## orthorhombic Ta3N5(001)/monoclinic PbTi3O7(100) interface
r2SCAN+rVV10 results
work of separation: 1.50 J/m²
shortest distance across: 2.01 Å
interface dipole: 1.82 eV

## (001) Bi2ClNdO4 surface (P4/mmm), outermost layer a half-occupied layer of Cl, subsurface Bi, from the bulk band edges
HSE results
remark: 4f levels left out
surface ionization energy: 7.5 eV

## TiAs (titanium monoarsenide) (P63/mmc)
r²SCAN results
phonon-limited resistivity at 300 K: 37 μΩ cm

## Ag2AuPS4 (Fmm2), holes
HSE06 + SOC results
Seebeck coefficient at 600 K (doping 1e+18 per cm³): 664 μV/K
Seebeck coefficient at 600 K (doping 1e+19 per cm³): 468 μV/K
Seebeck coefficient at 600 K (doping 1e+20 per cm³): 281 μV/K
Seebeck coefficient at 600 K (doping 1e+21 per cm³): 132 μV/K

## CsLuRb2Te3 (C2/m)
HSEsol results
theoretical band gap: 2.9 eV

## AlLa2Mg (Imm2)
r²SCAN results
resistivity times mean free path along worst axis: 25.5 ×10⁻¹⁶ Ω m²
spin polarisation of current: -2 %

## InTe (indium(II) telluride) (R-3m), Te monovacancy
r2SCAN+rVV10 with HSE06 band edges results
zero phonon line (hole capture at charge -1): 0.49 eV
relaxation energy (hole capture at charge -1): 0.32 eV
mean phonon energy (hole capture at charge -1): 9 meV
lower bound on the Huang Rhys factor (hole capture at charge -1): 36.3
classical barrier to nonradiative capture (hole capture at charge -1): 0.02 eV

## cubic NaCl(100)/orthorhombic Rb2S3(010) interface
r2SCAN+rVV10 results
work of separation: 0.331 J/m²
shortest distance across: 2.90 Å
interface dipole: 0.809 eV

## Mo2S3Se (P3m1), Mo-site Nb, 1a site at x = 0, y = 0, z = 0, growth conditions giving the lowest defect formation energy
r2SCAN+rVV10 with HSE06 band edges results
formation energy with Fermi level at valence band top (charge 0): 0.19 eV
formation energy with Fermi level at valence band top (charge -1): 0.28 eV

## Sb2SiZn (I-42d), electrons
r2SCAN + SOC results
remark: The undoped crystal's own electrons and holes change the coefficient by 10 μV/K or more up to 10¹⁹ per cm³ at 900 K, and the second set's often at heavier doping and lower temperature too. Those values hang on the gap, and on giving electrons and holes the same relaxation time. r2SCAN usually makes a gap too narrow. HSE06 gives these bands a gap of 1.02 eV
Seebeck coefficient at 600 K (doping 1e+18 per cm³): -610 μV/K
Seebeck coefficient at 600 K (doping 1e+19 per cm³): -417 μV/K
Seebeck coefficient at 600 K (doping 1e+20 per cm³): -232 μV/K
Seebeck coefficient at 600 K (doping 1e+21 per cm³): -91 μV/K

## Mg6PdRh2 (P-3m1)
GGA-PBEsol results
lowest optical phonon at the zone centre (negative if imaginary): 80.91 cm⁻¹
resistivity from phonons at 300 K (in the basal plane): 6.337 μΩ cm
resistivity from phonons at 300 K (along c): 9.236 μΩ cm
electron-phonon coupling constant λ: 0.140
electrons' mean free path at 300 K: 26.11 nm

## (110) Pt5Ru3 surface (P4/mmm), 5.8-Å-thick slab
HSE results
density of states within about 0.2 eV of the Fermi level: 0.825 states/eV per atom